When triclinic C14H14Cu2I2N4 in P-1, triclinic is calculated with r²SCAN+rVV10, the energy above hull is 225 meV/atom, the cohesive energy is 4.77 eV/atom, the density is 2.52 g/cm³ and the formation energy with spin-orbit coupling is -0.021 eV/atom.
When rhombohedral Mo3Zr3SiC5 in R3m, rhombohedral is calculated with r2SCAN, the logarithmic mean energy of the phonons that couple is 16.7 meV, the London penetration depth without defects in r2SCAN is 129 nm, the coherence length without defects in r2SCAN is 12 nm, the spread of the superconducting gap over the Fermi surface in r2SCAN is 49 % and the product of λ and the phonons' mean square energy in r2SCAN is 752 meV².
When trigonal SnMnTeO6 in P-31c, trigonal is calculated with r²SCAN+U, the distance to the next valence band of its spin is 0.00 eV.
We ran r2SCAN on rhombohedral HfGdN2 in R-3m, rhombohedral and found that its magnetic moment is 0.00 μB/atom.
We ran r2SCAN on rhombohedral Os3MnZr2 in R-3m, rhombohedral and found that its interband ε2 (0.5 eV) is 79, its interband ε2 (0.75 eV) is 72, its interband ε2 (1 eV) is 56, its interband ε2 (1.25 eV) is 45, its interband ε2 (1.5 eV) is 41 and its interband ε2 (2 eV) is 32.
We ran r2SCAN on orthorhombic SnCu2Y2 in Immm, orthorhombic and found that its net spin moment (with spin-orbit coupling) is 0.67 μB per formula unit.
We ran RPBE on monoclinic W4Nb in C2/m, monoclinic and found that its adsorption energy of H by RPBE is -0.85 eV, its adsorption energy of OH by RPBE is -1.869 eV and its adsorption energy of H less that of OH by RPBE is 1.02 eV.
When orthorhombic FeI2Br in Imm2, orthorhombic is calculated with r²SCAN+U+rVV10, the hole mass (along a) is 0.26 m_e and the hole mass (along b) is 20 m_e.
When wolframite-type MgWO4 in P2/c is calculated with r2SCAN, the static dielectric constant is 13.3. Experiment gives it a static permittivity of 18 (298 K, eps22 component, 5-500 kHz).
When rhombohedral SnInRh3S2 in R-3m, rhombohedral is calculated with r²SCAN shifted to the HSE06 gap+SOC, the calculated onset above band gap is 0.22 eV, the onset of direct absorption at 10 per μm is 0.80 eV, the direct absorption at 589 nm is 70 per μm and the efficiency of an ideal solar cell 0.5 μm thick by direct absorption is 5.3 %.
When a (001)-oriented monoclinic NbSc2 surface in C2/m, monoclinic (terminated by Sc over ScNb) is calculated with r2SCAN, the work function is 2.94 eV.
We ran r2SCAN on orthorhombic TiPr2O5 in Pnma, orthorhombic and found that its elastic constant (C11) is 179 GPa, its elastic constant (C12) is 90.6 GPa, its elastic constant (C13) is 105 GPa, its elastic constant (C22) is 229 GPa, its elastic constant (C23) is 111 GPa and its elastic constant (C33) is 188 GPa.
We ran HSE03 on tetragonal FePd2Ni in P4/mmm, tetragonal ((001) biaxial strain, ε = +1%) and found that its density of states within about 0.2 eV of the Fermi level is 0.535 states/eV per atom, its spin polarisation near the Fermi level is -60.04 % and its largest spin moment on one atom is 3.692 μB.
When monoclinic AgSiF5 in C2/c, monoclinic is calculated with r2SCAN, the energy above hull is 40 meV/atom, the cohesive energy is 4.46 eV/atom and the density is 4.23 g/cm³.
When orthorhombic Au3Y2Si in Fmmm, orthorhombic is calculated with r2SCAN, the plasma frequency is 3.70 eV, the rms Fermi velocity is 4.24 ×10⁵ m/s, the resistivity times mean free path is 18.0 ×10⁻¹⁶ Ω m², the lowest plasma frequency is 2.97 eV, the highest plasma frequency is 4.04 eV and the resistivity times mean free path along best axis is 15.8 ×10⁻¹⁶ Ω m².
We ran r2SCAN on monoclinic Zn2Au7Ca2 in C2/m, monoclinic and found that its plasma frequency is 4.92 eV, its rms Fermi velocity is 7.65 ×10⁵ m/s, its resistivity times mean free path is 16.6 ×10⁻¹⁶ Ω m², its lowest plasma frequency is 3.38 eV, its highest plasma frequency is 6.33 eV and its resistivity times mean free path along best axis is 10.5 ×10⁻¹⁶ Ω m².
We ran r2SCAN on a (100)-oriented cubic AlRh2Sc surface in Fm-3m, cubic (terminated by half a plane of Rh over ScAl) and found that its surface energy is 2.27 J/m2.
When rhombohedral BiCa2SbO6 in R3, rhombohedral is calculated with r2SCAN (remark: without LO-TO splitting), the highest zone-center phonon is 660 cm-1.
When a random alloy of Pb0.762Ba0.238TiO3 in P4mm, tetragonal is calculated with HSE06, the calculated band gap with spin-orbit coupling is 3.22 eV, the least direct gap at the points calculated is 3.87 eV and the calculated gap bowing is 1.03 eV.
When monoclinic Pb2NbO8Se2Cl in P2_1, monoclinic is calculated with PBEsol, the calculated least direct gap is 2.51 eV.
When a sheet of CuSe2Cl in P21/c (3 layers) is calculated with r²SCAN+D3(BJ)-ATM, the cleavage energy is 0.28 J/m2.
We ran PBEsol on rhombohedral PbGe3Si2N8 in R3m, rhombohedral and found that its lowest optical phonon at the zone centre (negative if imaginary) is 137.2 cm⁻¹, its mean electronic relative permittivity is 7.388, its mean lattice thermal conductivity at 300 K is 13.59 W/(m K), its lattice thermal conductivity across the c axis at 300 K is 13.53 W/(m K), its lattice thermal conductivity along the c axis at 300 K is 13.71 W/(m K) and its mean lattice thermal conductivity at 300 K with a single isotope of each element is 13.86 W/(m K).
We ran r2SCAN on tetragonal PbK4Ge3 in I-4, tetragonal and found that its lattice thermal conductivity along a at 300 K by the Boltzmann equation in r2SCAN is 0.32 W/(m K), its lattice thermal conductivity along b at 300 K by the Boltzmann equation in r2SCAN is 0.32 W/(m K), its lattice thermal conductivity along c at 300 K by the Boltzmann equation in r2SCAN is 0.28 W/(m K), its free path beyond which half of the heat is carried at 300 K by the Boltzmann equation in r2SCAN is 15.2 nm, its mean lattice thermal conductivity with one isotope of each element at 300 K by the Boltzmann equation in r2SCAN is 0.31 W/(m K) and its share of the heat-carrying phonons' scattering that is by four-phonon collisions at 300 K by the Boltzmann equation in r2SCAN is 9.4 %.
We ran HSE06 on Y6BiO12 in R-3 (-1.5% biaxial strain in the (11-20) plane) and found that its density of states within about 0.4 eV of the Fermi level is 0.338 states/eV per atom, its energy relative to the unstrained cell is 2.540 meV/atom and its mean in-plane stress, positive in tension is -3.250 GPa.